DFT results

orthorhombic CuBe2BS4 in Pmn2_1, #31 by r²SCAN, of the electrons alone, at long wavelengths -> birefringence Δn 0.032, refraction index 2.475
hexagonal Li8CoO6 in P6_3cm, #185 by HSE06, on the structure from r²SCAN+U, of the electrons alone, at long wavelengths -> birefringence Δn 0.000, refraction index 1.806
orthorhombic La2W3O12 in C222, #21 by r²SCAN0, of the electrons alone, at long wavelengths -> birefringence Δn 0.092, refraction index 1.617
forsterite (Mg2SiO4) by r²SCAN, of the electrons alone, at long wavelengths -> birefringence Δn 0.032, refraction index 1.651 [expt.: size of the birefringence 0.035 (forsterite, at 589 nm, gamma minus alpha), refractive index 1.65 (orthorhombic, at 589 nm)]
MgZn3O4 in Pm-3m by r²SCAN, of the electrons alone, at long wavelengths -> birefringence Δn 0.000, refraction index 2.077
orthorhombic K2NaPO4 in Pnma, #62 by r²SCAN, of the electrons alone, at long wavelengths -> birefringence Δn 0.013, refraction index 1.524
orthorhombic BaV2O6 in C222, #21 by r²SCAN, of the electrons alone, at long wavelengths -> birefringence Δn 0.080, refraction index 1.898